DFT results

Calculations on zirconium tetrachloride [#12] with r2SCAN+rVV10 yield a unit cell volume (Z = 4) of 537.0 Å³.
With HISS, we obtain for Ni$_2$AuSi [#123] a unit cell volume of 48.93 Å³ and a number of atoms in the cell of 4.
Calculations on Ca$_2$HgBr$_6$ [#12] with MACE-MPA-0+D3(BJ) (machine-learned potential) yield a unit cell volume of 561.4 Å³ and a number of formula units Z of 2.
With r2SCAN+U, we obtain for NaLiCa$_2$Mn$_2$V$_4$(PO$_4$)$_6$ [#1] a unit cell volume (40 atoms) of 453.6 Å³ and a volume per atom of 11.34 Å³.